{"formula": "triclinic Na2CuHgBr6", "sg": "P1", "xc": "r2SCAN+rVV10", "E_above_hull [meV atom⁻¹]": 53, "cohesive energy (E_coh) [eV per atom]": 2.56, "theoretical density [g/cm^3]": 4.69, "E_form (SOC) [eV per atom]": -0.953}
{"formula": "orthorhombic BaZn2O3", "sg": "Immm", "xc": "DFT (r2SCAN)", "E_above_hull [meV atom⁻¹]": 23, "cohesive energy (E_coh) [eV per atom]": 4.28, "theoretical density [g/cm^3]": 6.59}
{"formula": "triclinic SrFe(SeO4)2", "sg": "P-1", "xc": "r2SCAN+U", "E_above_hull [meV atom⁻¹]": 94, "theoretical density [g/cm^3]": 4.57}
{"formula": "orthorhombic CsSrFeF6", "sg": "Imma", "xc": "r2SCAN+U", "E_above_hull [meV atom⁻¹]": 29, "theoretical density [g/cm^3]": 4.04}
{"formula": "monoclinic Rb2ErInBr6", "sg": "P21/c", "xc": "r2SCAN+rVV10", "remark": "4f levels left out", "E_above_hull [meV atom⁻¹]": 19, "theoretical density [g/cm^3]": 4.30}
{"formula": "tetragonal Ba2La2Cu2Ti2O11", "sg": "P4/mmm", "xc": "r2SCAN+U", "E_above_hull [meV atom⁻¹]": 0.0, "theoretical density [g/cm^3]": 6.42}
{"formula": "Mg2MnO3", "sg": "Immm", "xc": "r2SCAN+U", "E_above_hull [meV atom⁻¹]": 22, "theoretical density [g/cm^3]": 4.24}
{"formula": "hexagonal silver iodide", "sg": "P63mc", "experiment": "AgI (iodargyrite, P63mc): formation enthalpy -61.8 kJ/mol (298 K); AgI (iodyrite, P63mc): density 5.68 g/cm³; AgI (phase not stated): cohesive energy 109 kcal/mol (four-coordinate structure)", "xc": "r2SCAN+rVV10", "E_above_hull [meV atom⁻¹]": 0.0, "cohesive energy (E_coh) [eV per atom]": 2.58, "theoretical density [g/cm^3]": 6.13, "E_form (SOC) [eV per atom]": -0.256}
{"formula": "RbBaAlH6", "sg": "F-43m", "xc": "DFT (r2SCAN)", "E_above_hull [meV atom⁻¹]": 0.0, "cohesive energy (E_coh) [eV per atom]": 2.71, "theoretical density [g/cm^3]": 3.28}
{"formula": "Cs3La2PuS6", "sg": "C2/m", "xc": "r2SCAN+rVV10", "E_above_hull [meV atom⁻¹]": 3, "cohesive energy (E_coh) [eV per atom]": 4.86, "theoretical density [g/cm^3]": 4.87, "E_form (SOC) [eV per atom]": -2.106}
{"formula": "monoclinic C7H4BrN", "sg": "P21/c", "xc": "r2SCAN+rVV10", "E_above_hull [meV atom⁻¹]": 387, "cohesive energy (E_coh) [eV per atom]": 5.24, "theoretical density [g/cm^3]": 1.93}
{"formula": "rhombohedral SrCa2PuO6", "sg": "R3", "xc": "DFT (r2SCAN)", "E_above_hull [meV atom⁻¹]": 68, "cohesive energy (E_coh) [eV per atom]": 5.69, "theoretical density [g/cm^3]": 5.51, "E_form (SOC) [eV per atom]": -3.116}
{"formula": "monoclinic CaLaCoFeO6", "sg": "Pc", "xc": "r2SCAN+U", "E_above_hull [meV atom⁻¹]": 19, "theoretical density [g/cm^3]": 5.82}
{"formula": "orthorhombic lithium superoxide", "sg": "Pbca", "xc": "DFT (r2SCAN)", "E_above_hull [meV atom⁻¹]": 79, "cohesive energy (E_coh) [eV per atom]": 3.37, "theoretical density [g/cm^3]": 2.25}
{"formula": "Na2CuNbS4", "sg": "P-42m", "xc": "r2SCAN+rVV10", "E_above_hull [meV atom⁻¹]": 76, "cohesive energy (E_coh) [eV per atom]": 4.21, "theoretical density [g/cm^3]": 2.15}
{"formula": "trigonal KIn3O2F6", "sg": "P-3m1", "xc": "DFT (r2SCAN)", "E_above_hull [meV atom⁻¹]": 74, "cohesive energy (E_coh) [eV per atom]": 4.13, "theoretical density [g/cm^3]": 4.10}